Simulation summary

CoRhAs2P2 (Pc) / PBEsol / volume of the conventional unit cell: 179.6 Å³ / number of atoms in the cell: 12 / volume per atom: 14.97 Å³
chalcopyrite AgInS$_{2}$ / r2SCAN / volume of the conventional unit cell (Z = 4): 394.2 Å³